Calculated properties

| Crystal | Functional | Remark | Electron barrier [eV] | Hole barrier [eV] |
|---|---|---|---|---|
| TiB2 on AlGaN2(000-1) | r²SCAN with HSE06 band edges | this method failed its lab check | 1.01 | 3.17 |